First-principles data

Q: What does r2SCAN meta-GGA give for Fe2Ni9As (P4/mmm)?
A: The conventional cell volume (Z = 1) is 132.0 Å³.

Task: estimate the r2SCAN meta-GGA result for CoNi₂Sn₄ (C2/m, #12).
Answer: conventional cell volume 247.0 Å³, number of atoms in the cell 14 and volume per atom 17.64 Å³

Q: What does r2SCAN+rVV10 give for tetragonal TiSnO₃?
A: The conventional cell volume (Z = 1) is 64.60 Å³.

Task: estimate the DFT-LDA result for CO2 (Pnma).
Answer: conventional cell volume 149.3 Å³, number of atoms in the cell 12 and volume per atom 12.44 Å³

Q: What does r2SCAN meta-GGA give for Li₄Sr₃Ge₂N₆ (Cm, #8)?
A: The conventional cell volume is 396.6 Å³, the number of formula units Z is 2 and the volume per atom is 13.22 Å³.

Q: What does r2SCAN+rVV10 give for MnSi₂Bi (P4/mmm, #123)?
A: The conventional cell volume (Z = 19) is 1293 Å³.

Q: What does PET-MAD-S 1.6+D3(BJ) (machine-learned potential) give for InScN2 (R3m)?
A: The conventional cell volume (hexagonal axes) is 179.1 Å³ and the number of formula units Z is 3.

Task: estimate the GGA-PBEsol result for ScAl₂N₃ (P3m1, #156).
Answer: conventional cell volume 70.14 Å³ and number of atoms in the cell 6

Q: What does r2SCAN meta-GGA give for ScPd₄Au₄ (I4/mmm, #139)?
A: The conventional cell volume is 294.8 Å³ and the number of formula units Z is 2.

Task: estimate the r2SCAN+rVV10 result for SnSbO₄ (Cmmm, #65).
Answer: conventional cell volume 152.6 Å³ and number of atoms in the cell 12

Task: estimate the SevenNet-0 (machine-learned potential) result for KLi4NbO5 (P-1).
Answer: conventional cell volume (Z = 2) 252.9 Å³

Q: What does r2SCAN meta-GGA give for Gd₄Ni₃Ru₃Ga₂ (R3̄m, #166)?
A: The conventional cell volume (hexagonal axes, Z = 3) is 620.6 Å³.

Q: What does PBE+D3 give for Al₄Se₃S (P3m1, #156)?
A: The conventional cell volume (8 atoms) is 195.0 Å³.

Task: estimate the r2SCAN meta-GGA result for K2MgSb (P4/nmm).
Answer: conventional cell volume 679.0 Å³ and number of formula units Z 4

Task: estimate the r2SCAN+rVV10 result for LaYIrO₅ (C2/m, #12).
Answer: conventional cell volume 453.8 Å³ and number of atoms in the cell 32

Task: estimate the PBE+U result for Li₄Mn₃CoO₈ (P2, #3).
Answer: conventional cell volume (16 atoms) 146.6 Å³ and volume per atom 9.160 Å³